DFT results

- C12H24Br8Fe2N24Zn (P-3): r²SCAN+rVV10 electric field gradient Vzz at Zn 0.55 ×10²¹ V/m², ηQ(Zn) 0.00, size of the Zn NMR quadrupolar coupling CQ 1.63 MHz, highest nuclear quadrupole resonance frequency of zinc 0.488 MHz, electric field gradient Vzz at Fe -0.95 ×10²¹ V/m², ηQ(Fe) 0.00
- Cr2Ni5Rh5 (C2/m): r²SCAN electric field gradient Vzz at Cr -1.60 ×10²¹ V/m², ηQ(Cr) 0.17, size of the Cr NMR quadrupolar coupling CQ 5.79 MHz, highest nuclear quadrupole resonance frequency of chromium 2.91 MHz